First-principles data

Task: estimate the DFT-r2SCAN result for AlV3O6 [R3] (remark: not the ground state).
Answer: lowest Γ-point phonon frequency excluding acoustic modes (imaginary reported as negative) -71.03 cm^-1

Task: estimate the CHGNet 0.3.0 (machine-learned potential) result for V2Pd [P4/nmm] (at 2 GPa).
Answer: lowest Γ-point phonon frequency excluding acoustic modes (imaginary reported as negative) 81.35 cm^-1